DFT results

Formula  Space group  Method  Result
YPd2  Fd-3m  HSE06 hybrid DFT  unit cell volume (Z = 8) 449.1 Å³; volume per atom 18.71 Å³
Al₅Pd₂La  Immm, no. 71  r2SCAN meta-GGA  unit cell volume 297.1 Å³; number of formula units Z 2; volume per atom 18.57 Å³
TiV9O25  P1  r²SCAN+U  unit cell volume 911.4 Å³; number of formula units Z 2; volume per atom 13.02 Å³
KFe₂Ge₄O₁₂H  C2/m, no. 12  r²SCAN+U  unit cell volume 869.6 Å³; number of atoms in the cell 80
LuOF  R-3m  DFT (PBEsol)  unit cell volume (hexagonal axes, Z = 6) 226.6 Å³
Zn₃Sc  P6₃/mmc, no. 194  r2SCAN meta-GGA  unit cell volume (8 atoms) 128.6 Å³; volume per atom 16.07 Å³
TaNF  P4/nmm, no. 129  r2SCAN meta-GGA  unit cell volume 75.84 Å³; number of formula units Z 2
AlGaCu₂O₄  P3̄m1, no. 164  r2SCAN meta-GGA  unit cell volume (8 atoms) 83.49 Å³
Pt3Hg2Bi2  Cmcm  r2SCAN meta-GGA  unit cell volume (Z = 4) 674.0 Å³
GaTi₅  Cmmm, no. 65  HSE06 hybrid DFT  unit cell volume 198.8 Å³; number of atoms in the cell 12; volume per atom 16.56 Å³
MnNi₆O₈  R3̄m, no. 166  PET-OMat-S (machine-learned potential)  unit cell volume (hexagonal axes) 448.5 Å³; number of atoms in the cell 45
MoMn₃N₄  P6₃/mmc, no. 194  r2SCAN meta-GGA  unit cell volume 153.8 Å³; number of formula units Z 2